With r2SCAN, we obtain for NaCdAs (F-43m) a total spin moment of 0.00 μB per formula unit.
With LDA, we obtain for Mn2FeGe (F-43m, #216) (remark: doubtful; other calculations of this phase find no net moment) a total spin moment of 2.04 μB per formula unit.
With r2SCAN, we obtain for Nb2Os (I4/mmm, #139) a total spin moment of 0.00 μB per formula unit.
Calculations on Tl3Co2F7 (C2, #5) with r2SCAN+U+rVV10 yield a total spin moment of 0.00 μB per formula unit.